Computed values

With r2SCAN, we obtain for rhombohedral LaNi₃ (space group R3̄m) a crystallographic density Dx of 8.70 g/cm³, a decomposition energy (negative if stable) of 7 meV/atom, a cohesive energy of the solid of 4.73 eV atom⁻¹ and a total DOS at the Fermi energy of 0.97 per eV per atom.
Calculations on RbCr3O8 (space group P-3m1) with r2SCAN yield a crystallographic density Dx of 3.22 g/cm³, a decomposition energy (negative if stable) of 12 meV/atom and a cohesive energy of the solid of 4.88 eV atom⁻¹.
With r2SCAN, we obtain for tetragonal La₃Ta₂N₆ (space group I4/mmm) a crystallographic density Dx of 8.57 g/cm³, a decomposition energy (negative if stable) of -154 meV/atom, a cohesive energy of the solid of 6.77 eV atom⁻¹ and a total DOS at the Fermi energy of 0.16 per eV per atom.
Calculations on rhombohedral LaAuO₂ (space group R3̄m) with r2SCAN yield a crystallographic density Dx of 7.87 g/cm³, a decomposition energy (negative if stable) of 61 meV/atom and a cohesive energy of the solid of 5.63 eV atom⁻¹.
With r2SCAN, we obtain for orthorhombic AgAsS (space group Pnma) a crystallographic density Dx of 5.08 g/cm³, a decomposition energy (negative if stable) of 17 meV/atom and a cohesive energy of the solid of 3.02 eV atom⁻¹.
Calculations on orthorhombic YTeI (space group Pmmn) with rev-vdW-DF2 yield a crystallographic density Dx of 5.04 g/cm³ and a decomposition energy (negative if stable) of 5 meV/atom.
With r²SCAN+U, we obtain for orthorhombic LiMn₃O₄ (space group Cmmm) a crystallographic density Dx of 4.86 g/cm³.
Calculations on rhombohedral KSc(CO₃)₂ (space group R3̄m) with r2SCAN yield a crystallographic density Dx of 2.66 g/cm³ and a cohesive energy of the solid of 5.97 eV atom⁻¹.
With r2SCAN, we obtain for orthorhombic barium metatitanate (space group Cmc2₁) a crystallographic density Dx of 5.95 g/cm³, a decomposition energy (negative if stable) of -40 meV/atom and a cohesive energy of the solid of 6.46 eV atom⁻¹. When BaTiO3 (phase II) is measured, the density is 6.02 g/cm³ (calculated density, as from X-ray cell).
Calculations on cubic Nb₃Sb₂Te₅ (space group I4̄3m) with PBE yield a crystallographic density Dx of 7.92 g/cm³, a decomposition energy (negative if stable) of -9 meV/atom and a cohesive energy of the solid of 4.24 eV atom⁻¹.
With r2SCAN, we obtain for hexagonal Ba₃Ir(CN)₃ (space group P6₃/m) a crystallographic density Dx of 5.26 g/cm³ and a cohesive energy of the solid of 5.83 eV atom⁻¹.
With r2SCAN, we obtain for NaLiCl2 (space group P41212) a crystallographic density Dx of 2.14 g/cm³, a decomposition energy (negative if stable) of 20 meV/atom and a cohesive energy of the solid of 3.38 eV atom⁻¹.
With r2SCAN, we obtain for cubic Rh₂TiAl (space group Fm3̄m) a crystallographic density Dx of 8.31 g/cm³, a cohesive energy of the solid of 5.85 eV atom⁻¹ and a total DOS at the Fermi energy of 0.72 per eV per atom.
With r²SCAN+D4, we obtain for triclinic GaGe₂IBr₆ (space group P1̄) a crystallographic density Dx of 4.05 g/cm³ and a decomposition energy (negative if stable) of 13 meV/atom.
Calculations on triclinic MgF₂·5H₂O (space group P1̄) with r²SCAN+D3 yield a crystallographic density Dx of 1.71 g/cm³ and a decomposition energy (negative if stable) of 27 meV/atom.
Calculations on Sr2SbI (space group R-3m) with r²SCAN+rVV10 yield a crystallographic density Dx of 4.48 g/cm³, a decomposition energy (negative if stable) of 9 meV/atom and a cohesive energy of the solid of 3.61 eV atom⁻¹.